Calculated properties

* KHgH3 in Pm-3m: PET-MAD-S 1.6 (machine-learned potential) conventional cell volume 66.49 Å³, number of atoms in the cell 5, volume per atom 13.30 Å³
* Co2OSeI2 in Pmm2, No. 25: rev-vdW-DF2 unit cell volume 123.1 Å³, number of formula units Z 1
* Ba24CrSi7O40 in I-4m2, No. 119: r²SCAN0 conventional cell volume 2383 Å³, number of formula units Z 2
* UPtAs in P63/mmc, No. 194: r²SCAN cell volume V 251.9 Å³, number of formula units Z 4
* LiBaP in P63/mmc, No. 194: r²SCAN cell volume V 153.6 Å³, number of formula units Z 2
* TiPt3S3Se5 in Cm, No. 8: rev-vdW-DF2 unit cell volume 491.3 Å³, number of atoms in the cell 24
* HgIn2Se2 in R-3m, No. 166: r²SCAN volume of the conventional unit cell (hexagonal axes) 485.7 Å³, number of atoms in the cell 15, volume per atom 32.38 Å³
* TiMnCoGe in F-43m, No. 216: r²SCAN+rVV10 unit cell volume 190.9 Å³, number of formula units Z 4